Simulation summary

## walstromite (BaCa₂Si₃O₉), vacant Ca site (VCa), Wyckoff 2i, at 0.27 0.22 0.49 in direct coordinates
r²SCAN with HSE06 band edges results
remark: further charges may be stable
zero phonon line (electron capture at charge -1): 4.37 eV
relaxation energy (electron capture at charge -1): 1.40 eV
mean phonon energy (electron capture at charge -1): 71 meV
lower bound on the Huang Rhys factor (electron capture at charge -1): 19.8
classical barrier to nonradiative capture (electron capture at charge -1): 1.57 eV
emission peak if radiative (electron capture at charge -1): 2.96 eV

## wurtz-stannite Li₂CdSnS₄, F replacing S (FS), on the 2a site, fractional coordinates 0, 0.34, 0.11
r²SCAN with HSE06 band edges results
remark: further charges may be stable
zero phonon line (hole capture at charge -1): 1.92 eV
relaxation energy (hole capture at charge -1): 0.89 eV
mean phonon energy (hole capture at charge -1): 21 meV
lower bound on the Huang Rhys factor (hole capture at charge -1): 43.1
classical barrier to nonradiative capture (hole capture at charge -1): 0.29 eV
emission peak if radiative (hole capture at charge -1): 1.02 eV

## Ga5As3Se3 (Pmm2), Se on Ga's site, site 2h at 0.5 0.17 0.5
r²SCAN+rVV10 with HSE06 band edges results
zero phonon line (electron capture at charge 0): 0.90 eV
relaxation energy (electron capture at charge 0): 0.54 eV
mean phonon energy (electron capture at charge 0): 18 meV
classical barrier to nonradiative capture (electron capture at charge 0): 0.06 eV

## LuBi3O6 (R-3), F on O's site, site 18f at 0.02 0.17 0.87
r²SCAN with HSE06 band edges results
zero phonon line (hole capture at charge 0): 2.77 eV
relaxation energy (hole capture at charge 0): 1.48 eV
mean phonon energy (hole capture at charge 0): 30 meV
lower bound on the Huang Rhys factor (hole capture at charge 0): 50.2

## Mg3SeS2 (Immm), Mg vacancy, site 2a at 0 0 0
r²SCAN with HSE06 band edges results
remark: further charges may be stable
zero phonon line (electron capture at charge -1): 2.32 eV
relaxation energy (electron capture at charge -1): 0.62 eV
mean phonon energy (electron capture at charge -1): 36 meV
lower bound on the Huang Rhys factor (electron capture at charge -1): 17.1
classical barrier to nonradiative capture (electron capture at charge -1): 1.16 eV
emission peak if radiative (electron capture at charge -1): 1.70 eV

## sulvanite Cu3NbTe4 (P-43m), Te vacancy
r²SCAN+rVV10 with HSE06 band edges results
zero phonon line (electron capture at charge +1): 0.81 eV
relaxation energy (electron capture at charge +1): 0.29 eV
mean phonon energy (electron capture at charge +1): 10 meV
lower bound on the Huang Rhys factor (electron capture at charge +1): 30.5
classical barrier to nonradiative capture (electron capture at charge +1): 0.23 eV
emission peak if radiative (electron capture at charge +1): 0.52 eV

## galena (PbS) (Fm3̄m), Ru at an interstitial site (Ruᵢ)
r²SCAN+rVV10 with HSE06 band edges results
remark: further charges may be stable
zero phonon line (hole capture at charge +1): 0.46 eV
relaxation energy (hole capture at charge +1): 0.46 eV
mean phonon energy (hole capture at charge +1): 17 meV
lower bound on the Huang Rhys factor (hole capture at charge +1): 27.8
classical barrier to nonradiative capture (hole capture at charge +1): 0.00 eV

## Hg2P2Se6 (C2/c), Br on Se's site, site 8f at 0.21 0.11 0.16
r²SCAN+rVV10 with HSE06 band edges results
zero phonon line (hole capture at charge -1): 0.96 eV
relaxation energy (hole capture at charge -1): 0.54 eV
mean phonon energy (hole capture at charge -1): 13 meV
lower bound on the Huang Rhys factor (hole capture at charge -1): 40.6
classical barrier to nonradiative capture (hole capture at charge -1): 0.08 eV
emission peak if radiative (hole capture at charge -1): 0.42 eV

## KAuS₅ (Ibam), N replacing S (NS), on the 8j site with fractional coordinates 0.07, 0.16, 0
r²SCAN with HSE06 band edges results
zero phonon line (hole capture at charge -1): 1.58 eV
relaxation energy (hole capture at charge -1): 0.65 eV
mean phonon energy (hole capture at charge -1): 39 meV
classical barrier to nonradiative capture (hole capture at charge -1): 0.33 eV
emission peak if radiative (hole capture at charge -1): 0.93 eV
emission width at 300 K (hole capture at charge -1): 0.47 eV

## BiO2 (C2/c), O vacancy, site 8f at 0.09 0.08 0.98
r²SCAN with HSE06 band edges results
remark: further charges may be stable
zero phonon line (hole capture at charge 0): 1.36 eV
relaxation energy (hole capture at charge 0): 0.57 eV
mean phonon energy (hole capture at charge 0): 41 meV
lower bound on the Huang Rhys factor (hole capture at charge 0): 14.0
classical barrier to nonradiative capture (hole capture at charge 0): 0.27 eV
emission peak if radiative (hole capture at charge 0): 0.78 eV

## NbO(AsO4) (P4/n), Cl on O's site, site 2c at 0.25 0.25 0.73
r²SCAN with HSE06 band edges results
remark: further charges may be stable
zero phonon line (hole capture at charge 0): 4.01 eV
relaxation energy (hole capture at charge 0): 0.57 eV
mean phonon energy (hole capture at charge 0): 101 meV
lower bound on the Huang Rhys factor (hole capture at charge 0): 5.6
classical barrier to nonradiative capture (hole capture at charge 0): 5.26 eV
emission peak if radiative (hole capture at charge 0): 3.45 eV

## K2NiF4-type Ca₂SiO₄ (I4/mmm), Fe replacing Ca (FeCa)
r²SCAN with HSE06 band edges results
zero phonon line (electron capture at charge +1): 3.73 eV
relaxation energy (electron capture at charge +1): 1.20 eV
mean phonon energy (electron capture at charge +1): 63 meV
lower bound on the Huang Rhys factor (electron capture at charge +1): 19.1
classical barrier to nonradiative capture (electron capture at charge +1): 1.33 eV
emission peak if radiative (electron capture at charge +1): 2.53 eV

## SrCa2O3 (P-3m1), Li on Ca's site
r²SCAN with HSE06 band edges results
remark: further charges may be stable
zero phonon line (electron capture at charge 0): 4.01 eV
relaxation energy (electron capture at charge 0): 0.99 eV
mean phonon energy (electron capture at charge 0): 50 meV
lower bound on the Huang Rhys factor (electron capture at charge 0): 20.0
classical barrier to nonradiative capture (electron capture at charge 0): 2.29 eV
emission peak if radiative (electron capture at charge 0): 3.02 eV

## Mg₆ZrO₈ (Fm3̄m), Li replacing Mg (LiMg)
r²SCAN with HSE06 band edges results
remark: further charges may be stable; The perfect crystal gains by a distortion that a defect or a carrier set off in another calculation, so it is probably unstable at 0 K, and these numbers are for the undistorted form
zero phonon line (electron capture at charge 0): 5.08 eV
relaxation energy (electron capture at charge 0): 1.17 eV
mean phonon energy (electron capture at charge 0): 64 meV
lower bound on the Huang Rhys factor (electron capture at charge 0): 18.3
classical barrier to nonradiative capture (electron capture at charge 0): 3.26 eV
emission peak if radiative (electron capture at charge 0): 3.91 eV

## GeAsSe (Pnna), H at an interstitial site (Hᵢ)
r²SCAN+rVV10 with HSE06 band edges results
zero phonon line (hole capture at charge -1): 1.40 eV
emission peak if radiative (hole capture at charge -1): 1.01 eV

## Ag₂CdSiTeSe₃ (Cm), vacant Te site (VTe)
r²SCAN+rVV10 with HSE06 band edges results
zero phonon line (electron capture at charge +2): 0.87 eV
relaxation energy (electron capture at charge +2): 0.84 eV
mean phonon energy (electron capture at charge +2): 14 meV
lower bound on the Huang Rhys factor (electron capture at charge +2): 58.4
classical barrier to nonradiative capture (electron capture at charge +2): 0.00 eV

## Ag₃Cu₃P₂S₈ (P1), Mn replacing Cu (MnCu), on the 1a site, fractional coordinates 0.49, 0.86, 0.75
r²SCAN with HSE06 band edges results
zero phonon line (hole capture at charge 0): 1.62 eV
relaxation energy (hole capture at charge 0): 0.40 eV
mean phonon energy (hole capture at charge 0): 32 meV
emission peak if radiative (hole capture at charge 0): 1.22 eV

## cubic diamond (C), Gd substitutional (GdC)
HSE06 results
zero phonon line (electron capture at charge 0): 2.91 eV
mean phonon energy (electron capture at charge 0): 68 meV
emission width at 300 K (electron capture at charge 0): 0.41 eV

## Ca₂Ge₇O₁₆ (P4̄b2), O interstitial (Oᵢ)
r²SCAN with HSE06 band edges results
zero phonon line (hole capture at charge -2): 2.65 eV

## BaAgScSe₃ (P2₁/m), H at an interstitial site (Hᵢ)
r²SCAN+rVV10 with HSE06 band edges results
zero phonon line (electron capture at charge 0): 0.85 eV
relaxation energy (electron capture at charge 0): 0.32 eV
mean phonon energy (electron capture at charge 0): 45 meV
lower bound on the Huang Rhys factor (electron capture at charge 0): 7.0
classical barrier to nonradiative capture (electron capture at charge 0): 0.22 eV
emission peak if radiative (electron capture at charge 0): 0.53 eV

## Ca₄Nb₂O₉ (P2₁/c), La replacing Ca (LaCa), Wyckoff position 4e at (0.29, 0.5, 0.77)
r²SCAN with HSE06 band edges results
remark: further charges may be stable
zero phonon line (hole capture at charge 0): 4.32 eV
relaxation energy (hole capture at charge 0): 0.84 eV
mean phonon energy (hole capture at charge 0): 80 meV
lower bound on the Huang Rhys factor (hole capture at charge 0): 10.6
classical barrier to nonradiative capture (hole capture at charge 0): 3.59 eV
emission peak if radiative (hole capture at charge 0): 3.48 eV

## Ga₇AlO₁₂ (P1̄), Mg replacing Al (MgAl)
r²SCAN with HSE06 band edges results
remark: further charges may be stable
zero phonon line (electron capture at charge 0): 3.13 eV
relaxation energy (electron capture at charge 0): 1.08 eV
mean phonon energy (electron capture at charge 0): 60 meV
lower bound on the Huang Rhys factor (electron capture at charge 0): 17.9
classical barrier to nonradiative capture (electron capture at charge 0): 0.97 eV
emission peak if radiative (electron capture at charge 0): 2.05 eV

## BaY₂Si₂O₇F₂ (P1̄), vacant F site (VF), Wyckoff 2i, at 0.35 0.48 0.07 in direct coordinates
r²SCAN with HSE06 band edges results
remark: further charges may be stable
zero phonon line (hole capture at charge 0): 5.34 eV
mean phonon energy (hole capture at charge 0): 39 meV
emission peak if radiative (hole capture at charge 0): 3.61 eV

## double perovskite Ba2ScTaO6 (Fm-3m), Mg on Sc's site
r²SCAN with HSE06 band edges results
zero phonon line (electron capture at charge 0): 4.10 eV
relaxation energy (electron capture at charge 0): 1.13 eV
mean phonon energy (electron capture at charge 0): 50 meV
lower bound on the Huang Rhys factor (electron capture at charge 0): 22.6
classical barrier to nonradiative capture (electron capture at charge 0): 1.96 eV
emission peak if radiative (electron capture at charge 0): 2.97 eV